{"formula": "NpOTe", "sg": "No. 129", "xc": "DFT-r2SCAN", "remark": "the magnetic order is undecided", "net magnetic moment per formula unit [μB]": 0.00}
{"formula": "Sc₂Rh₃Bi", "sg": "No. 123", "xc": "r2SCAN+rVV10", "net moment per formula unit [μB]": 0.00}